At the revPBE level, thallium bismuth sulfide (TlBiS2) (#166) shows an orientationally averaged effective hole mass (harmonic average) of 0.155 mₑ.
At the HSE06 level, FeAl3O6 (R3) shows a mean atomic volume of 8.9 Å³/atom.
According to r²SCAN+rVV10, lithium copper arsenide (Li2CuAs) (#194) has a density ρ of 4.33 g/cc, a decomposition energy ΔE_d (compound minus competing phases) of -7 meV per atom, a cohesive energy per atom of 3.18 eV/atom and a DOS(E_F) of 0.08 per eV per atom.
According to r²SCAN, CoCr3S6 (R-3) has a total magnetic moment per atom of 0.30 Bohr magnetons per atom.
According to PBEsol, neutral Li_i in ZnLiPS4 (#82) (35-atom simulation cell) (remark: doubtful) has a total spin moment per cell of 0.477 Bohr magnetons and a largest local spin magnetic moment μ_spin of 0.017 Bohr magnetons.
According to PBE+D3(BJ), a two-dimensional crystal of BiSbSe2Te (#160) (1 layer thick) has a cleaving energy of 0.43 J/m².
According to SevenNet-0 (machine-learned potential), hafnium germanide (Hf2Ge) (#140) has a mean atomic volume of 19.5 Å³/atom.
At the the Wannier-Mott model (on r²SCAN's masses and permittivity) level, magnesium zinc arsenide (Mg2ZnAs2) (#122) shows a Wannier exciton Bohr radius a_X of 30.8 Å and an exciton binding energy in the hydrogenic Wannier model of 0.027 eV.